| Compound | Space group | Method | Density of states at the Fermi level [per eV per atom] |
|---|---|---|---|
| MgRh4Ga3 | Pmmm | DFT-r2SCAN | 0.18 |